Calculated properties

With DFT (PBEsol), we obtain for Na2TiO3 [C2/c] a conventional cell volume of 318.2 Å³ and a number of atoms in the cell of 24.
Calculations on GaAlSe₃ [Cc, #9] with DFT (PBEsol) yield a conventional cell volume (20 atoms) of 487.7 Å³.
Calculations on K2TlIn [F-43m] with DFT (PBE) yield a conventional cell volume of 551.0 Å³ and a number of formula units Z of 4.
Calculations on Mg₂Zn₂S₃Te [P3m1, #156] with SCAN+rVV10 yield a conventional cell volume (8 atoms) of 183.8 Å³.
Calculations on rock-salt LaAs [Fm3̄m, #225] with SevenNet-l3i5 (machine-learned potential) yield a conventional cell volume of 237.0 Å³ and a number of formula units Z of 4.
Calculations on Sn₂TeSe₄S₂ [C2, #5] with rVV10 yield a conventional cell volume (18 atoms) of 479.0 Å³.
Calculations on breithauptite (NiSb) [P6₃/mmc, #194] with DFT (PBEsol) yield a conventional cell volume of 67.32 Å³ and a number of formula units Z of 2.
Calculations on Ni₂GeSi [P2₁, #4] with MACE-MPA-0 (machine-learned potential) yield a conventional cell volume of 96.80 Å³ and a number of formula units Z of 2.
With rSCAN, we obtain for Pt [Fm-3m] a conventional cell volume (4 atoms) of 61.36 Å³.
Calculations on In₃Al₂As₄Sb [R3m, #160] with HSE06 hybrid DFT yield a conventional cell volume (hexagonal axes) of 821.5 Å³ and a number of formula units Z of 3.
With r2SCAN meta-GGA, we obtain for Cs₂ScCl₅ [P4/mmm, #123] a conventional cell volume of 283.7 Å³ and a number of formula units Z of 1.
Calculations on Cs₂TeAt₆ [I4/mmm, #139] with PET-MAD-S 1.6 (machine-learned potential) yield a conventional cell volume of 944.5 Å³, a number of formula units Z of 2 and a volume per atom of 52.47 Å³.